Simulation summary

When monoclinic Ba8NiAu2 (space group C2/m) is calculated with r2SCAN+rVV10, the bulk interlayer spacing is 7.81 Å and the nearest atom-pair distance across the interlayer gap is 4.51 Å.